DFT results

Calculations on Sr2CoReO6 [No. 148] with r²SCAN+U yield a site moments (Co) of 2.59 μB and a site moments (Re) of -0.41 μB. With r²SCAN with HSE06 band edges, we obtain for a Cr-for-In substitution (Cr_In) in In2TeO6 (indium tellurate) [No. 150] (Wyckoff 3f, x = 0.71, y = 0, z = 0.5) (remark: further charges may be stable) a zero phonon line (hole capture at charge 0) of 1.74 eV, a relaxation energy (hole capture at charge 0) of 0.71 eV, a mean phonon energy (hole capture at charge 0) of 65 meV, a lower bound on the Huang Rhys factor (hole capture at charge 0) of 10.9, a classical barrier to nonradiative capture (hole capture at charge 0) of 0.37 eV and an emission peak if radiative (hole capture at charge 0) of 1.03 eV. With r²SCAN+rVV10, we obtain for C17H13CuN3O6 [No. 5] a gap slope with pressure of -10.6 meV/GPa, a computed gap slope with log volume of 0.17 eV, a computed least direct gap slope with log volume of 0.16 eV and a hydrostatic bulk modulus of 16.2 GPa. With r²SCAN+rVV10, we obtain for Rb3Pb2PuS6 [No. 12] a mean Bader basin volume (Rb) of 28.0 Å³, a mean Bader basin volume (Pb) of 25.1 Å³, a mean Bader basin volume (Pu) of 18.3 Å³ and a mean Bader basin volume (S) of 32.1 Å³. Calculations on Zr4AlSnC2 [No. 187] with DFT-r2SCAN yield a volume of 18 Å³ per atom. With r²SCAN+SOC, we obtain for VMo [No. 74] a formation energy of -0.1 eV per atom. Calculations on a Li-for-Hg substitution (Li_Hg) in HgCdS2 [No. 31] with r²SCAN+rVV10 with HSE06 band edges yield a transition level above valence band (+1/-1) of 0.21 eV and a transition level below conduction band (+1/-1) of 1.03 eV. With r²SCAN+rVV10 with HSE06 band edges, we obtain for the cubic LaZn (110)/orthorhombic AlInN2 (100) [wurtzite (11-20)] interface (remark: this method failed a lab check: a barrier's change between two metals on one substrate) an electron barrier of 0.88 eV and a hole barrier of 1.64 eV. With DFT-r2SCAN, we obtain for TiIrBi [No. 216] an energy above hull of 77 meV/atom, a cohesive energy of 5.26 eV/atom, a density of 12.12 g/cm³ and a formation energy with spin-orbit coupling of -0.496 eV/atom. Calculations on MgNi2Bi4 [No. 63] with r²SCAN+rVV10 yield a mean energy of a set of vacancies of 1.02 eV. With r²SCAN+rVV10, we obtain for B3AlP3As [Pmm2] a computed band gap of 0.2 eV. Calculations on MgRhPt2 [No. 123] with DFT-r2SCAN yield a permittivity at 633 nm (ε1) of -21 and a permittivity at 633 nm (ε2) of 20. Calculations on Rb2GdGaSi4O12 [No. 15] with DFT-r2SCAN yield a largest spin moment within a sphere of 6.85 μB and a best other order less best altermagnet of 0.0 meV per magnetic atom. Calculations on Cs4Rb2BiAs [P-6m2] with r²SCAN shifted to the HSE06 gap+SOC yield a refractive index at long wavelengths of 2.82, an electronic permittivity of 7.98, a refractive index at 589 nm of 2.07, a birefringence at long wavelengths of 0.103, a birefringence at 589 nm of 0.324 and an onset of direct absorption at 1 per μm of 0.58 eV. Calculations on La2RhGe [No. 38] with DFT-r2SCAN yield a permittivity at 633 nm (ε1) of 1.3 and a permittivity at 633 nm (ε2) of 20. With DFT-r2SCAN, we obtain for MgPtAgIn [No. 216] a density of 10.48 g/cm³, a mean distance to the nearest neighbour of 2.833 Å, a lattice constant a of 6.544 Å and a mean distance from the Ag site to its 8 nearest neighbours of 2.833 Å. With DFT-r2SCAN, we obtain for Ti4Pd3Pt [Pmmm] a states at the Fermi level of 1.15 per eV per atom. Calculations on BaPd2Sb2 [No. 11] with r²SCAN+rVV10 yield a formation energy of -0.9 eV per atom. Calculations on a Li-for-Ca substitution (Li_Ca) in Ca5MgTe6 [No. 12] (under growth conditions most conducive to the defect, on the 2a site at (0, 0, 0)) with r²SCAN+rVV10 with HSE06 band edges (remark: further charges may be stable) yield a formation energy with Fermi level in mid gap of -0.13 eV. With DFT-HSE06, we obtain for Zr4O [Pm-3m] a formation energy of -1.1 eV per atom. Calculations on BaCa2MnPHF4 [No. 160] with DFT-r2SCAN yield a volume of 17 Å³ per atom. With DFT-r2SCAN, we obtain for Ru2Ge [Pnma] a states at the Fermi level of 0.79 per eV per atom. With DFT-PBEsol, we obtain for Ba3GeSn2O9 [P-3m1] a lowest optical phonon at the zone centre (negative if imaginary) of 105.0 cm⁻¹. Calculations on TiS [P63/mmc] with DFT (LDA) yield a density of 4.77 g/cm³, an energy above competing phases of 45 meV/atom and a states at Fermi level of 0.63 per eV per atom. When it is measured, the density is 4.46 g/cm³ (hexagonal, theoretical density).